At the r2SCAN + SOC level, tetragonal Ag2InBSe4 (I-4, tetragonal) (remark: The undoped crystal's own electrons and holes change the coefficient by 10 μV/K or more up to 10¹⁸ per cm³ at 900 K, and the second set's often at heavier doping and lower temperature too. Those values hang on the gap, and on giving electrons and holes the same relaxation time. r2SCAN usually makes a gap too narrow. HSE06 gives these bands a gap of 1.51 eV) shows a S_a (undoped, 600 K) of -528 μV K⁻¹, a S_a (undoped, 900 K) of -344 μV K⁻¹, an intrinsic c-axis thermopower at 600 K of -677 μV K⁻¹ and an intrinsic c-axis thermopower at 900 K of -452 μV K⁻¹.
According to r2SCAN meta-GGA, Mo0.46B0.34Al0.2 glass (remark: a learned potential made the glass) has a Kubo–Greenwood electrical resistivity at 300 K of 210 micro-ohm cm.
At the HSE06 + SOC level, free carriers (electrons) in 1T-platinum diselenide (P-3m1, trigonal) shows a thermoelectric power (TEP) at 600 K with doping of 1e+18 per cubic centimetre of -113 μV K⁻¹, a thermoelectric power (TEP) at 600 K with doping of 1e+19 per cubic centimetre of -136 μV K⁻¹, a thermoelectric power (TEP) at 600 K with doping of 1e+20 per cubic centimetre of -207 μV K⁻¹ and a thermoelectric power (TEP) at 600 K with doping of 1e+21 per cubic centimetre of -129 μV K⁻¹.
At the r2SCAN+rVV10 level, Pnma BaCl2(001) on P63mc BeO(10-10) shows a work of separation of 0.52 J m-2, a shortest interatomic distance across the interface of 2.15 angstrom and a dipole potential step across the interface of -0.71 eV.
At the HSE06+BSE level, Y3ScAl4O12 (Pm) shows a binding energy of the first direct exciton of 1.111 eV, a spectral position of the lowest-energy bright exciton of 5.997 eV and a refractive index n at 589 nm with electron-hole interaction of 1.967.
According to HSE06 hybrid DFT, tetragonal Nb2MnIr2NiAl2 (P-4m2, tetragonal) has a lowest zone-centre optic mode frequency (negative when imaginary) of -74.67 cm-1.
According to r2SCAN meta-GGA, monoclinic scandium rhodium boride Sc3RhB2 (Cm, monoclinic) (remark: the magnetic order is undecided) has a net magnetic moment μ of 0.12 μB per atom.
According to r2SCAN meta-GGA, Ca2Pd5Zn4 (Fmmm) has a perceptual lightness L* of 82, a redness (a*) of -2, a CIELAB b* (+ yellow, − blue) of 5 and a C* of 5.